First-principles data

We ran r2SCAN+rVV10 on Tl2RbF3 (space group Pmc21, no. 26) and found that its m_e* along c is 0.26 m0, its m_e* along a is 0.69 m0 and its b-axis electron effective mass is 1.5 m0.

When a Ge3As2Se6(01-18) slab (space group R-3m, no. 166) (top layer Se, then As, from the bulk band edges) is calculated with r2SCAN+rVV10, the surface EA is 4.2 eV.

When R-3m bismuth(0001)/Pmc21 AlInN2(100) [wurtzite (11-20)] is calculated with r2SCAN+rVV10, the shortest interfacial contact distance is 2.27 Å and the interface dipole Δ is 0.17 eV.

We ran r2SCAN, harmonic on PtSe (space group P42/mmc, no. 131) and found that its frequency of the lowest-lying optic mode at the Brillouin-zone centre (r²SCAN, imaginary taken as negative) is 93 cm^-1, its max. phonon frequency at q = 0 (r2SCAN, without NAC) is 286 cm^-1, its min. cell-doubling phonon freq. (r2SCAN, imaginary as negative) is 22 cm^-1, its phonon ω_min (r2SCAN, negative if imaginary, else 0) is 0 cm^-1, its r²SCAN maximum phonon frequency ω_max is 286 cm^-1 and its centre of gravity of the r²SCAN vibrational density of states is 170 cm^-1.

When Sc2Ba4NaB8O18Cl3 (space group P42nm, no. 102) is calculated with r2SCAN meta-GGA, the static relative permittivity is 10.

We ran r2SCAN meta-GGA on Sr2Pd2Pt2P3 (space group I-4m2) and found that its reflectance dip wavelength is 480 nm and its reflectance at the dip minimum is 38 %.

We ran r2SCAN+rVV10 on Pm-3m rubidium auride oxide (110)/Fd-3m germanium(110) and found that its work of separation (WoS) is 0.494 J m-2 and its shortest interfacial contact distance is 2.58 Å.

We ran r2SCAN meta-GGA on InTi4PN2 (space group P-6m2, no. 187) and found that its intraband plasma frequency is 2.73 eV, its root-mean-square Fermi velocity is 3.11 ×10⁵ m/s, its bulk resistivity × electron mean free path is 22.7 ×10⁻¹⁶ Ω m², its smallest principal plasma frequency is 2.60 eV, its maximum Drude plasma frequency is 2.98 eV and its ρ × λ (best axis) is 20.9 ×10⁻¹⁶ Ω m².

When CsNaB2H8 (space group R-3m, no. 166) is calculated with r2SCAN meta-GGA, the E_form is -0.4 eV/atom.

We ran r2SCAN with HSE06 band edges on a P antisite on the As site in Cd2Si2AsP3 (space group C2, no. 5) (under the most favorable growth conditions for the defect) and found that its defect formation energy of the 0 charge state for E_F at the valence band edge is -0.02 eV.

When a dilute Cu impurity in V6CN (space group P1, no. 1) is calculated with r2SCAN meta-GGA, the enthalpy of solution of Cu is 1.85 eV, the enthalpy of dissolution per Cu atom at saturation is 1.85 eV, the relaxation volume of the Cu solute is -0.2 Å3 and the enthalpy of solution at saturation relative to that from the pure element is 0.00 eV.

We ran LDA (VWN) on HfZr4Zn (space group P4/mmm) (+1.5% biaxial strain in the (100) plane) and found that its density of states within about 0.2 eV of the Fermi energy is 1.344 states/eV per atom.

When TaBi2O5F (space group Pca21, no. 29) is calculated with r2SCAN shifted to the HSE06 gap, the photon energy at which the direct absorption coefficient reaches 1 μm⁻¹ is 4.59 eV, the computed blueshift of the absorption onset from the bandgap is 0.64 eV, the photon energy at which the direct absorption coefficient reaches 10 μm⁻¹ is 4.96 eV, the optical absorption coefficient for vertical transitions at a wavelength of 589 nm is 0.00 per μm and the theoretical maximum power conversion efficiency of a 0.5 μm thick solar cell from direct absorption is 0.0 %.

When Nb3HfC4 (space group Pm-3m, no. 221) is calculated with r2SCAN meta-GGA, the reflectance dip wavelength is 490 nm and the reflectance at the dip minimum is 34 %.

When CuZnO3H3Cl (space group P21/m, no. 11) is calculated with r2SCAN+U+rVV10, the mean atoms-in-molecules (AIM) charge on Cu is 1.22 e, the mean atoms-in-molecules (AIM) charge on Zn is 1.39 e, the mean atoms-in-molecules (AIM) charge on O is -1.22 e, the mean atoms-in-molecules (AIM) charge on H is 0.59 e and the mean atoms-in-molecules (AIM) charge on Cl is -0.73 e.

When CrLa2C2 (space group P42/mnm, no. 136) is calculated with r2SCAN meta-GGA, the log-log slope of magnetic moment versus volume is 3.43 and the modulus of hydrostatic compression is 96.8 GPa.

When NH4Br (space group P-43m, no. 215) is calculated with r2SCAN+rVV10, the bulk modulus B is 24 GPa. Experiment gives NH4Br (cubic, Pm-3m) a bulk modulus of 17.3 GPa (single crystal, 298 K).

When Cd4MgTe5 (space group R3m, no. 160) is calculated with r2SCAN+rVV10, the convex hull distance ΔE_hull is 1 meV per atom, the E_coh is 2.58 eV/atom, the ρ_calc is 5.37 g cm⁻³ and the formation energy E_f calculated with spin–orbit coupling (SOC) is -0.610 eV/atom.

We ran DFT (PBEsol) on TiZr3O8 (space group P-43m, no. 215) and found that its frequency of the lowest Γ-point optical mode (negative values denote imaginary frequencies) is 141.6 cm^-1.

We ran r2SCAN meta-GGA on Ir2Rh3Co4 (space group C2/m, no. 12) and found that its density of states at the Fermi level is 0.78 per eV per atom.

We ran r2SCAN meta-GGA on C15 Zn2Zr (space group Fd-3m, no. 227) and found that its mean atoms-in-molecules (AIM) charge on Zr is 1.11 e and its mean atoms-in-molecules (AIM) charge on Zn is -0.56 e.

When electron self-trapping in Ge2ON2 (space group Cmc21, no. 36) is calculated with r2SCAN meta-GGA (remark: no self-trapped carrier was found), the energy gain of the trapped state over the delocalized state is 0.00 eV.

We ran r2SCAN+rVV10 on Amm2 La4O4Se3(110)/F-43m cadmium telluride (110) and found that its work of separation (WoS) is 0.707 J m-2, its shortest interfacial contact distance is 2.17 Å and its interface dipole Δ is -0.985 eV.

We ran r2SCAN meta-GGA on BaReH9 (space group Cmcm) and found that its electron density-of-states effective mass is 1.4 m0, its 300 K effective density of conduction-band states N_C is 3.9e+19 cm⁻³, its ΔE to next CB is 0.76 eV, its hole effective mass m_p* is 1.2 m0, its hole density-of-states effective mass is 1.2 m0 and its valence band effective density of states N_v at 300 K is 3.2e+19 cm⁻³.

When Sn2SeCl2 (space group R-3m, no. 166) is calculated with r2SCAN+rVV10, the convex hull distance ΔE_hull is 97 meV per atom, the E_coh is 3.28 eV/atom, the ρ_calc is 4.52 g cm⁻³ and the formation energy E_f calculated with spin–orbit coupling (SOC) is -0.814 eV/atom.

We ran r2SCAN meta-GGA on an α-V2Zn2O7(111) slab (top layer O, then O, O and ZnV2O, from the bulk band edges) and found that its surface ionization potential (IP) is 8.4 eV.

We ran the study of a defect in DD-RSH-CAM (with r2SCAN+rVV10's lattice and size correction) on a Se antisite on the In site in ε-InSe and found that its DD-RSH-CAM donor ionization energy is 1.31 eV.

We ran r2SCAN+U+rVV10 on α-CrF4 and found that its mean-field ordering temperature is 56 K, its Weiss temperature θ_W is -51 K, its energy width of the spin-wave spectrum is 15 meV, its largest spin-wave velocity is 7.3 km/s and its minimum spin-wave velocity is 0.43 km/s. As measured, CrF4 (amorphous) has a Curie-Weiss temperature of -70 K.

When MnIr5V2 (space group Amm2, no. 38) (in the Ta2Ir5Mn lattice) is calculated with DFT (PBEsol), the total magnetic moment per atom is 0.2 μB/atom.

We ran HSE06 hybrid DFT on Pd6Y2B (space group P4/mmm, no. 123) and found that its density of states within about 0.4 eV of the Fermi energy is 0.291 states/eV per atom.

When EuCl3O12 (space group P63/m, no. 176) is calculated with r2SCAN meta-GGA, the bulk/shear modulus ratio is 1.76, the longitudinal speed of sound is 3.79 km/s, the shear wave velocity is 2.16 km/s, the mean sound velocity v_m is 2.40 km/s, the Debye temperature θ_D is 299 K and the glass limit of κ_lat is 0.79 W m-1 K-1.

We ran r2SCAN meta-GGA on Ga2IrRu (space group Fm-3m, no. 225) and found that its Ga 4p orbital occupancy per atom is 2.1 and its E_F-referenced center of mass of the occupied Ga 4p partial DOS is -4.55 eV.